Simulation summary

Compound & Space group & Case & Theory & Result \\
\hline
Li2CdSiS4 & Pmn21 & - & DFT-r2SCAN & electrons per atom (filled shells, Cd 4d) 10; band centre from the valence band top (filled shells, Cd 4d) -7.38 eV; electrons per atom (filled shells, Si 3p) 2.2; electrons per atom (filled shells, S 3p) 5.0; band centre from the valence band top (filled shells, S 3p) -1.79 eV \\
CaSiP$_2$ & I$\bar{4}$2d & - & DFT-PBEsol & mean electron effective mass 0.53 electron masses \\
K$_3$AtBr$_2$ & P$\bar{3}$m1 & - & r²SCAN+rVV10 & nearest neighbours (K–Br) 3.30 Å; nearest neighbours (K–At) 3.54 Å \\
CaLa$_2$MgN & P4/mmm & - & r²SCAN+rVV10 & interband ε2 (0.5 eV) 47; interband ε2 (0.75 eV) 25; interband ε2 (1 eV) 17; interband ε2 (1.25 eV) 11; interband ε2 (1.5 eV) 11; interband ε2 (2 eV) 12 \\
Cs2RbOsO4 & #5 & - & r²SCAN shifted to the HSE06 gap & refractive index at long wavelengths 1.93; electronic permittivity 3.71; refractive index at 589 nm 2.00; birefringence at long wavelengths 0.249; birefringence at 589 nm 0.263; onset of direct absorption at 1 per μm 1.87 eV \\
BaScCuSe$_3$ & Cmcm & +1.5% uniaxial strain along [100] & DFT-r2SCAN & mean electron effective mass 0.69 electron masses \\
Ge$_2$VBr$_6$ & C2/m & - & DFT-HSE06 & sizes of the largest moments within atomic spheres (V) 2.60 μB \\
CdZnTe2 & P3m1 & - & r²SCAN + spin-orbit coupling & undoped conductivity over relaxation time (600 K) 0.00013 ×10¹⁸ per Ω m s; undoped conductivity over relaxation time (900 K) 0.0066 ×10¹⁸ per Ω m s \\